DFT results

Task: estimate the r²SCAN with HSE06 band edges result for the oxygen vacancy in RbIO4 (#88) (chemical potentials set by the host's decomposition products) (remark: further charges may be stable).
Answer: formation energy with Fermi level at valence band top (charge +1) -1.18 eV and formation energy with Fermi level at valence band top (charge 0) 0.03 eV

Task: estimate the DFT (r2SCAN) result for K2GeF6 (P63mc) (remark: signs depend on the cell's orientation).
Answer: electrons' part of the Pockels coefficient (r13) -0.07 pm/V, electrons' part of the Pockels coefficient (r51) -0.07 pm/V and electrons' part of the Pockels coefficient (r33) -0.02 pm/V

Task: estimate the DFT (r2SCAN) result for SrCaAg (#62).
Answer: states at the Fermi level 0.73 per eV per atom

Q: What does r²SCAN+rVV10 give for Ag2PS5 (Cm)?
A: The plasma frequency is 2.06 eV, the rms Fermi velocity is 3.27 ×10⁵ m/s, the resistivity times mean free path is 39.5 ×10⁻¹⁶ Ω m², the lowest plasma frequency is 0.61 eV, the highest plasma frequency is 2.60 eV and the resistivity times mean free path along best axis is 24.4 ×10⁻¹⁶ Ω m².

Q: What does GFN1-xTB (tight binding) give for Al7P6Sb (#8) (uniaxially strained by +1.5% along [010])?
A: The energy relative to the unstrained cell is 1.439 meV/atom and the uniaxial stress, positive in tension is 1.388 GPa.

Q: What does r²SCAN+rVV10 give for MnInAlSe4 (#82)?
A: The mean phonon frequency (Mn) is 163 cm-1, the mean phonon frequency (In) is 125 cm-1, the mean phonon frequency (Al) is 312 cm-1 and the mean phonon frequency (Se) is 144 cm-1.

Q: What does r²SCAN+U+rVV10 give for RbTl2CuBr5 (#108)?
A: The band centre from the Fermi level (filled shells, Cu 3d) is -2.94 eV, the electrons per atom (filled shells, Br 4p) is 5.5 and the band centre from the Fermi level (filled shells, Br 4p) is -1.85 eV.

Q: What does DFT (r2SCAN) give for Mg5RuZn6 (#65)?
A: The wavelength (dip in reflectance) is 490 nm and the reflectance (dip in reflectance) is 63 %.

Task: estimate the r²SCAN with spin–orbit coupling result for AgGaP2O7 (P21/c).
Answer: valence spin splitting 0.00 meV, valence spin splitting coefficient α 0.00 eV Å, conduction spin splitting 0.00 meV and conduction spin splitting coefficient α 0.00 eV Å

Task: estimate the rVV10 result for He (P63/mmc).
Answer: computed smallest direct gap 18.45 eV

Task: estimate the r²SCAN+rVV10 result for Rb2HgBr (Cmcm).
Answer: field gradient Vzz (Br) -1.32 ×10²¹ V/m², field gradient's asymmetry (Br) 0.12, quadrupole coupling size (Br) 9.85 MHz and highest NQR line (Br) 4.94 MHz

Q: What does r²SCAN shifted to the HSE06 gap give for LiMgPdSn-type TiFeCoAl?
A: The refractive index at long wavelengths is 4.81, the electronic permittivity is 23.1, the refractive index at 589 nm is 6.33, the onset of direct absorption at 1 per μm is 1.45 eV, the computed onset above band gap is 0.00 eV and the onset of direct absorption at 10 per μm is 1.56 eV.

Task: estimate the PET-OMat-S (machine-learned potential) result for PbCdSn2Sb4 (#82) (+0.8% (001) biaxial strain).
Answer: lowest optical phonon at the zone centre (negative if imaginary) 19.78 cm⁻¹

Task: estimate the r²SCAN with hybrid band edges result for amorphous Sc0.6Y0.4O0.91N0.39 on GaN (remark: a learned potential made the glass; this method failed a lab check: barrier for electrons).
Answer: electron barrier 1.235 eV

Q: What does DFT (r2SCAN) give for Tl2SiSe3 (P-1) (-0.8% biaxial strain in the (001) plane)?
A: The lowest optical phonon at the zone centre (negative if imaginary) is 24.81 cm⁻¹.

Task: estimate the r²SCAN+rVV10 result for amorphous In40Ga33Zn27 oxide (remark: a learned potential made the glass).
Answer: harmonic heat capacity (100 K) 0.193 J/(g K), harmonic heat capacity (150 K) 0.277 J/(g K), harmonic heat capacity (200 K) 0.342 J/(g K), harmonic heat capacity (250 K) 0.390 J/(g K), harmonic heat capacity (300 K) 0.424 J/(g K) and harmonic heat capacity (400 K) 0.467 J/(g K)

Task: estimate the DFT (PBEsol) result for Ti2VGe2Si4 (#21).
Answer: volume 13.9 Å³/atom

Task: estimate the DFT (r2SCAN) result for Ag5MgSbO6 (#163).
Answer: energy of formation -1.03 eV/atom

Q: What does r²SCAN+rVV10 give for NbS2 (R-3m)?
A: The interband ε2 (3 eV) is 2.6 and the interband ε2 (5 eV) is 11.

Q: What does r²SCAN+rVV10 give for HgBiSb (#107)?
A: The mean Bader basin volume (Hg) is 29.0 Å³, the mean Bader basin volume (Bi) is 31.6 Å³ and the mean Bader basin volume (Sb) is 30.1 Å³.

Q: What does DFT (r2SCAN) give for omega-RhCu2Al7?
A: The shear modulus is 75 GPa and the Young's modulus is 188 GPa.

Q: What does DFT (r2SCAN) give for CsSbF6 (#166)?
A: The computed least direct gap with spin-orbit coupling is 6.28 eV.

Task: estimate the r²SCAN+U result for TlCeIn2Cl6 (#146).
Answer: field gradient Vzz (Tl) 6.35 ×10²¹ V/m² and field gradient's asymmetry (Tl) 0.00

Task: estimate the hybrid DFT (HSE06) result for Y2BeO4 (#62).
Answer: computed band gap 5.80 eV